r²SCAN predicts that K₂CaPu₃O₁₂ in C2/m, monoclinic has an effective density of valence states at 300 K of 1.2e+21 per cm³, a distance to the next valence band of its spin of 0.29 eV and a distance to the valence top of the other spin of 0.52 eV.
r²SCAN+rVV10 predicts that Rb₃Y₂NpTe₆ in C2/m, monoclinic has an effective density of valence states at 300 K of 1.2e+19 per cm³, a distance to the next valence band of its spin of 0.21 eV and a distance to the valence top of the other spin of 0.64 eV.
r²SCAN+rVV10 gives CsScNpS₅ in Cmcm, orthorhombic an effective density of valence states at 300 K of 1.5e+19 per cm³, a distance to the next valence band of its spin of 0.25 eV and a distance to the valence top of the other spin of 0.66 eV.
r²SCAN+U predicts that Ca₃NiMnO₆ in R3̄c, rhombohedral has an effective density of valence states at 300 K of 4.5e+20 per cm³, a distance to the next valence band of its spin of 0.00 eV and a distance to the valence top of the other spin of 0.03 eV.
r²SCAN+U predicts that Mn2UNpO8 in Cmmm has an effective density of valence states at 300 K of 2.2e+19 per cm³, a distance to the next valence band of its spin of 0.47 eV and a distance to the valence top of the other spin of 1.52 eV.
r²SCAN+U gives Mn₅Sn(PO₄)₆ in P1, triclinic an effective density of valence states at 300 K of 7.1e+19 per cm³, a distance to the next valence band of its spin of 0.30 eV and a distance to the valence top of the other spin of 0.55 eV.
r²SCAN+U predicts that CaVF₄ in I4₁md, tetragonal has an effective density of valence states at 300 K of 2.2e+21 per cm³ and a distance to the next valence band of its spin of 0.00 eV.
r²SCAN+U predicts that Ag₂GaCrF₈ in Cmmm, orthorhombic has an effective density of valence states at 300 K of 3.8e+20 per cm³, a distance to the next valence band of its spin of 0.13 eV and a distance to the valence top of the other spin of 0.19 eV.
r²SCAN+rVV10 gives Cs₂Ce₂NpS₆ in C2/m, monoclinic an effective density of valence states at 300 K of 8.1e+20 per cm³, a distance to the next valence band of its spin of 0.00 eV and a distance to the valence top of the other spin of 1.97 eV.
r²SCAN predicts that BaTbPuO₆ in P3̄1c, trigonal has an effective density of valence states at 300 K of 1.2e+20 per cm³, a distance to the next valence band of its spin of 0.07 eV and a distance to the valence top of the other spin of 0.13 eV.
r²SCAN+U gives CoCm₂(SO₄)₂(TeO₃)₂ in P1̄, triclinic an effective density of valence states at 300 K of 5.1e+20 per cm³, a distance to the next valence band of its spin of 0.07 eV and a distance to the valence top of the other spin of 0.09 eV.
r²SCAN+rVV10 gives Cs2CuBr2Cl2 in Cmce an effective density of valence states at 300 K of 8.5e+19 per cm³, a distance to the next valence band of its spin of 0.05 eV and a distance to the valence top of the other spin of 0.61 eV.
r²SCAN gives Cs₂TlPu₃O₁₂ in C2/m, monoclinic an effective density of valence states at 300 K of 8.2e+19 per cm³, a distance to the next valence band of its spin of 0.32 eV and a distance to the valence top of the other spin of 0.91 eV.
r²SCAN+U gives SmCrO₄ in I4₁22, tetragonal an effective density of valence states at 300 K of 8.7e+20 per cm³, a distance to the next valence band of its spin of 0.00 eV and a distance to the valence top of the other spin of 2.15 eV.
r²SCAN+U gives MnCmGeO₅ in P1̄, triclinic an effective density of valence states at 300 K of 7.6e+19 per cm³, a distance to the next valence band of its spin of 0.14 eV and a distance to the valence top of the other spin of 0.40 eV.
r²SCAN gives SrCdTc2O8 in I-4 an effective density of valence states at 300 K of 1.1e+21 per cm³, a distance to the next valence band of its spin of 2.78 eV and a distance to the valence top of the other spin of 0.04 eV.
r²SCAN+U gives Bi4Mn3ScO12 in C2 an effective density of valence states at 300 K of 5.2e+19 per cm³, a distance to the next valence band of its spin of 0.60 eV and a distance to the valence top of the other spin of 1.14 eV.
r²SCAN+U predicts that Li₂Cr(PO₄)₂ in Cc, monoclinic has an effective density of valence states at 300 K of 2.2e+20 per cm³, a distance to the next valence band of its spin of 0.00 eV and a distance to the valence top of the other spin of 0.61 eV.
r²SCAN gives SrPuGeO₅ in C2/c, monoclinic an effective density of valence states at 300 K of 3e+20 per cm³, a distance to the next valence band of its spin of 0.30 eV and a distance to the valence top of the other spin of 2.07 eV.
r²SCAN+U+rVV10 predicts that TlMnPdCl₆ in P1, triclinic has an effective density of valence states at 300 K of 8.4e+19 per cm³, a distance to the next valence band of its spin of 0.10 eV and a distance to the valence top of the other spin of 0.11 eV.
r²SCAN gives Y3CmZr4O14 in R-3m an effective density of valence states at 300 K of 8e+20 per cm³, a distance to the next valence band of its spin of 0.37 eV and a distance to the valence top of the other spin of 0.86 eV.
r²SCAN+U predicts that SrMoF₆ in R3̄, rhombohedral has an effective density of valence states at 300 K of 1.4e+21 per cm³ and a distance to the next valence band of its spin of 0.00 eV.
r²SCAN+U+rVV10 predicts that CoPt(NH₃)₄(C₂O₄)₂·4H₂O in I222, orthorhombic has an effective density of valence states at 300 K of 1.4e+21 per cm³, a distance to the next valence band of its spin of 0.00 eV and a distance to the valence top of the other spin of 0.02 eV.
r²SCAN predicts that SrYPuO6 in P-31c has an effective density of valence states at 300 K of 1.6e+20 per cm³, a distance to the next valence band of its spin of 0.07 eV and a distance to the valence top of the other spin of 0.12 eV.
r²SCAN gives RbOsNbO₆ in Cm, monoclinic an effective density of valence states at 300 K of 8e+19 per cm³, a distance to the next valence band of its spin of 0.11 eV and a distance to the valence top of the other spin of 0.06 eV.
r²SCAN gives Ag₃Bi₃NpS₈ in R3̄m, rhombohedral an effective density of valence states at 300 K of 1.2e+19 per cm³, a distance to the next valence band of its spin of 0.42 eV and a distance to the valence top of the other spin of 0.33 eV.
r²SCAN+U predicts that MnSnMoO6 in P42nm has an effective density of valence states at 300 K of 5.3e+20 per cm³, a distance to the next valence band of its spin of 0.00 eV and a distance to the valence top of the other spin of 0.92 eV.
r²SCAN+U gives Mn2Fe3V(PO4)6 in R3 an effective density of valence states at 300 K of 5.1e+20 per cm³, a distance to the next valence band of its spin of 0.00 eV and a distance to the valence top of the other spin of 0.38 eV.
r²SCAN+rVV10 gives C₁₂H₈Br₂N₄Ni in Pnnm, orthorhombic an effective density of valence states at 300 K of 1.2e+20 per cm³, a distance to the next valence band of its spin of 0.00 eV and a distance to the valence top of the other spin of 0.46 eV.
r²SCAN+U gives SrMn3(P2O7)2 in P21/c an effective density of valence states at 300 K of 5.6e+20 per cm³, a distance to the next valence band of its spin of 0.00 eV and a distance to the valence top of the other spin of 0.20 eV.
r²SCAN+U+rVV10 predicts that KBa₂MnCl₈ in P1̄, triclinic has an effective density of valence states at 300 K of 1.5e+20 per cm³, a distance to the next valence band of its spin of 0.03 eV and a distance to the valence top of the other spin of 0.12 eV.
r²SCAN+U+rVV10 predicts that CsCdMnCl₆ in C2, monoclinic has an effective density of valence states at 300 K of 5.4e+20 per cm³, a distance to the next valence band of its spin of 0.41 eV and a distance to the valence top of the other spin of 0.47 eV.